Within r2SCAN+rVV10, the (102) facet of chalcopyrite Ga₂SbAs is found to have a surface energy γ of 0.75 J m⁻².
The (10-10) facet of Ca₃Ga₃Ge₂TaO₁₄ (#150) was studied in r²SCAN, where its surface energy γ equals 1.00 J m⁻².
The (001) facet of Ti₂Au (#139) (5.6 Å film) was studied in HSE (remark: doubtful: it includes the strain energy of another functional's geometry), where its surface energy γ equals 3.22 J m⁻².
The (21-30) surface of ScZr7Al6 (P-6m2) was studied in r²SCAN, where its surface energy γ equals 1.95 J m⁻².